Computed values

[r2SCAN] InI3 (P-3), temperature: 150: max. principal κL (150 K, BTE, r2SCAN) = 0.72 W/m·K, lattice contribution to the thermal conductivity at 150 K (directional average, single isotope per element, r2SCAN + BTE) = 0.69 W/m·K, 4-phonon to total scattering rate ratio for heat-carrying modes (phonon BTE, r2SCAN, 150 K) = 10.3 %, r2SCAN BTE mean free path Λ50 at 50% thermal conductivity accumulation at 150 K = 44.2 nm, aa component of the lattice thermal conductivity tensor at 150 K (BTE with r2SCAN force constants) = 0.68 W/m·K, phonon thermal conductivity along b at 150 K from r²SCAN Boltzmann transport calculations = 0.68 W/m·K